First-principles data

| crystal | symmetry | case | theory | remark | result |
|---|---|---|---|---|---|
| Zr2BS | R-3m, rhombohedral | - | r²SCAN | - | hyperbolic window width 0.50 eV; mean ε2 over 800–2500 nm (interband only, no Drude term) 3.5 |
| C9H9N3O2S2 | P-1, triclinic | - | r2SCAN+rVV10 | - | 2p-projected electron count per N site in the occupied bands 3.4; band center ε_2p − E_VBM of occupied N states -4.55 eV; 3p-projected electron count per S site in the occupied bands 2.6; band center ε_3p − E_VBM of occupied S states -4.57 eV |
| TaFeB2 | Pnma, orthorhombic | - | r²SCAN | - | maximum integrated spin magnetization within an atomic sphere 2.07 μ_B; mean spin-splitting energy over the uppermost 1 eV of the occupied bands 0.082 eV; average spin splitting in the lowest 1 eV of unoccupied states 0.070 eV; highest degree of spin polarisation of an electric current 6 %; total energy of the lowest non-AM ordering minus that of the lowest AM ordering 54 meV per magnetic atom |
| MgCd3Te2SSe | Pm | - | PBEsol | doubtful | mean high-frequency relative permittivity 7.081; static refractive index n(0) averaged over directions 2.661 |
| YMg4Au5 | P4/mmm | - | r²SCAN | - | CIE 1976 lightness 90; redness (a*) -3; b* coordinate in CIELAB colour space 0.00; C* 3 |
| Ba2Cu2O3 | - | (100)-oriented film, film thickness ~13 Å, plane indexed on the ordered lattice, Pb replacing the outermost Ba atoms | r²SCAN | - | calculated band gap E_g 1.2 eV |
| LiMgAuSe2 | Pccm | - | optB86b-vdW | - | volume 22 Å^3/atom |
| Na3WO4Cl | P4/nmm, tetragonal | - | MS2 | - | calculated minimum direct energy gap 5.02 eV |
| ordered MgSnAs0.5P1.5 | C2, monoclinic | (001)-oriented surface, terminated by a half-occupied layer of As, with Mg beneath, from the bulk band edges | r2SCAN+rVV10 | - | valence band maximum below the vacuum level 4.9 eV |
| amorphous Se-As-Te-Sb-Ge (28 at.% As, 11.6 at.% Te, 11 at.% Sb and 6 at.% Ge, balance Se) | - | - | a learned potential | - | ρ 4.672 g/cc; atomic number density ρ_0 32.056 atoms/nm³; mean coordination number 2.565 |
| tetragonal Ti5Se4(100) deposited on cubic ruthenium monosilicide (110) | - | - | r2SCAN+rVV10 | - | shortest interatomic distance across the interface 2.39 Å; interface dipole Δ -1.84 eV |
| ordered RuSi0.5Ge0.5 | P3m1, trigonal | - | PET-OMAD-S (machine-learned potential) | - | formation enthalpy -0.5 eV per atom |
| Cu3V4Te8 | R3m, rhombohedral | - | r²SCAN | - | D(E_F) with spin-orbit interaction 0.57 per eV per atom |
| ordered RbGaSe0.5Te1.5 | C2, monoclinic | - | r²SCAN | without LO-TO splitting | highest phonon wavenumber at q = 0 (without LO–TO splitting) 232 1/cm |
| W2MnB4 | Immm, orthorhombic | double counting: fixed, bands: r2scan, kelvin: 600 | r2SCAN+DMFT at 600 K with a fixed double counting, paramagnetic | - | PM-state E_gap (DMFT) 0.0 eV; maximum persistent local magnetic moment along one axis in the paramagnetic state (DMFT) 1.28 μ_B; maximum instantaneous local moment along a single axis (DMFT) 2.24 μ_B |
| B1 indium(III) arsenide | - | lithium atom occupying an indium lattice site (Li(In)), sublattice concentration 1/16 | HSE06 | doubtful | substitution energy E_sub -0.2 eV |